Calculated properties

r2SCAN+rVV10 run on ordered LaTe0.2S0.8 [#71] finished: elastic constant C44 = 19.6 GPa, elastic constant C55 = 86.2 GPa, elastic constant C66 = 19.8 GPa
r2SCAN+rVV10 run on C18H26N2O14S2 [P-1] finished: absolute value of the nuclear quadrupole coupling constant of sulfur = 4.45 MHz, highest ν_NQR(S) = 2.32 MHz
r2SCAN run on Mg6IrZn5 [P2/m] finished: density of states at the Fermi level = 0.28 per eV per atom
r2SCAN run on Ag13As3I4O12 [#11] finished: average volume of silver atoms by Bader partitioning = 19.9 Å3, average volume of arsenic atoms by Bader partitioning = 7.9 Å3, average volume of oxygen atoms by Bader partitioning = 14.0 Å3, average volume of iodine atoms by Bader partitioning = 34.6 Å3
r2SCAN run on B2 CoGa [#221] finished: ε″ (interband, 0.5 eV) = 17, ε″ (interband, 0.75 eV) = 19, ε″ (interband, 1 eV) = 22, ε″ (interband, 1.25 eV) = 22, ε″ (interband, 1.5 eV) = 19, ε″ (interband, 2 eV) = 16
r2SCAN+rVV10 run on amorphous Te57Ge30Se13 (remark: a learned potential made the glass) finished: ion-clamped dielectric constant = 13.6, total static dielectric constant = 23.0
r2SCAN run on CoPS [#61], at 300 K finished: κ_lat (a axis) = 42 W/m-K, lattice thermal conductivity κ_l in the b direction = 41 W/m-K, κ_L along c = 35 W/m-K
G0W0 from r2SCAN run on Ag5Se6Sr2Y [#12], start: r²SCAN, carriers: electrons finished: smallest principal electron effective mass (G₀W₀) = 0.16 m0, G₀W₀ conduction-band effective mass in the heavy-mass direction = 0.27 m0, assured electron DOS mass m_de from one-shot GW = 0.21 m0, G0W0 Fermi surface complexity factor for electrons = 1, assured electron Fermi-surface complexity factor N_v*K* at the G₀W₀ level = 1
HSE06 run on Br3RbZn [#36] finished: calculated E_g (direct) = 4.81 eV, calculated band-gap energy (incl. SOC) = 4.68 eV, calculated minimum direct band gap with spin-orbit coupling = 4.68 eV
r2SCAN run on AsCaP [#6], at 600 K finished: frequency ω at which the normalized cumulative κ_L of 100 nm grains reaches 50% = 74 cm-1, frequency ω at which the normalized cumulative κ_L of 100 nm grains reaches 90% = 163 cm-1
HSE06 with spin–orbit coupling run on ZnMoO4 [P-1], electrons finished: thermopower S with 1e+18 carriers/cm³ at 600 K = -728 μV K⁻¹, thermopower S with 1e+19 carriers/cm³ at 600 K = -530 μV K⁻¹, thermopower S with 1e+20 carriers/cm³ at 600 K = -332 μV K⁻¹, thermopower S with 1e+21 carriers/cm³ at 600 K = -134 μV K⁻¹
HSE06 run on Mo8NbTa2 [#12] finished: calculated band gap = 0.00 eV
r2SCAN+rVV10 run on TlUH2Br8 [P-1] finished: B_0 = 10 GPa
MACE-MPA-0+D3(BJ) (machine-learned potential) run on Ge2InO7Sc [#5] finished: B_0 = 138 GPa
r2SCAN run on Ag2BInSe4 [#82] finished: u_rms of Ag along c at 298 K = 0.179 Å, rms thermal displacement of Ag atoms normal to the c axis at 298 K = 0.190 Å, u_rms of In along c at 298 K = 0.122 Å, rms thermal displacement of In atoms normal to the c axis at 298 K = 0.124 Å, u_rms of B along c at 298 K = 0.111 Å, rms thermal displacement of B atoms normal to the c axis at 298 K = 0.109 Å
r2SCAN run on AsC2S3Y6 [#12] finished: B_0 = 99 GPa
r2SCAN run on FeInV6 [#200] finished: unscreened Drude ħω_p = 2.78 eV, lowest plasmon energy = 19.49 eV, localised surface plasmon Q factor (−ε_1/ε_2) for 633 nm light = 0.31, total solar absorptance of an opaque surface = 34 %, luminous transmittance T_lum for a 10 nm thin film = 17 %, mean ε2 over 800–2500 nm (interband only, no Drude term) = 67
HSE06 run on bixbyite In2O3 [Ia-3], Hf on In's site next to Si on In's site finished: magnetic moment (q = +2) = 0 μ_B
r2SCAN+rVV10 shifted to the HSE06 gap run on Br2I2K2Sn [#12] finished: zero-frequency electronic refractive index = 2.04, optical dielectric constant = 4.17, n(589 nm) = 2.17, birefringence in the long-wavelength limit = 0.125, birefringence Δn at 589 nm = 0.196, Abbe number V_d = 9.3
r2SCAN run on AgCrSe4Sn [#74] (remark: may be too low, without LO-TO splitting) finished: phonon cutoff frequency = 272 cm-1
HSE06+BSE run on SiI4 [I-42m] finished: exciton binding energy (lowest direct state) = 1.545 eV, lowest dipole-allowed exciton energy = 3.013 eV
HSE06 with spin–orbit coupling run on Rb4CaBr6 [R-3c], holes (remark: The holes are so heavy that they may hop rather than move in bands, which the calculation assumes) finished: peak τ-scaled power factor σS²/τ at 600 K = 3.1 ×10¹⁰ W/(m K² s)
mBEEF run on InRh2Zn [#123] finished: D(E) averaged from about 0.2 eV below to about 0.2 eV above E_F = 0.303 states/eV per atom, ⟨v_F⟩ = 6.743 10⁵ m/s
a dielectric-dependent hybrid with spin–orbit coupling run on interface of PbTiO3 with LaxY1−xScO3 (x = 0.5), coherently strained to (001)-oriented La0.5Y0.5ScO3 (remark: this method failed a lab check: barrier for electrons) finished: electron barrier from the first layer into the second layer = 2.830 eV
a dielectric-dependent hybrid with spin–orbit coupling run on interface of PbZrxSn1−xO3 (x = 0.5) with SrSnO3, coherently strained to (001)-oriented PbZr0.5Sn0.5O3 finished: hole barrier from the first layer into the second layer = 1.246 eV, calculated bandgap of the first layer = 3.577 eV, calculated bandgap of the second layer = 4.048 eV
r2SCAN run on cubic Y2O3 [Ia-3], Ge on Y's site (remark: some electrons of Ge_Y(-2) may be the host's own; some electrons of Ge_Y(-3) may be the host's own) finished: (-2/-3) charge transition level above the VBM = 4.55 eV
r2SCAN run on wolframite-type GaO4Ta [#13], +1% uniaxial strain along [100] finished: energy difference ΔE with respect to the unstrained lattice = 0.691 meV atom⁻¹, axial stress under uniaxial loading (tensile positive) = 2.104 GPa
r2SCAN run on PdPt2Si [#63] finished: unscreened plasma frequency = 5.18 eV, rms Fermi velocity ⟨v_F²⟩^(1/2) = 6.00 ×10⁵ m/s, ρλ = 11.7 ×10⁻¹⁶ Ω m², lowest free-carrier plasma energy = 4.88 eV, ħω_p (max) = 5.36 eV, figure of merit ρλ along the optimal transport axis = 11.0 ×10⁻¹⁶ Ω m²
r2SCAN with the coupling to phonons run on GaSnSr [#156] finished: γ (r2SCAN) = 5.04 mJ/(mol K²)
HSE06 run on Cl2Mn2S [#12], Cr substituting for Mn (CrMn), 1 in 12 (remark: doubtful) finished: calculated largest gap near E_F = 2.778 eV
r2SCAN run on CrGa5Rh6 [#65] finished: Cr 3d partial density of states at the Fermi level per eV per Cr atom = 1.41, Rh 4d partial density of states at the Fermi level per eV per Rh atom = 0.44, Ga 4s partial density of states at the Fermi level per eV per Ga atom = 0.013, Ga 4p partial density of states at the Fermi level per eV per Ga atom = 0.096
r2SCAN with HSE06's shift run on amorphous Ta2O5-ZrO2 (molar ratio 34.2:65.8) (remark: a learned potential made the glass) finished: calculated optical gap E_opt from Tauc extrapolation = 4.799 eV, n at 633 nm = 2.153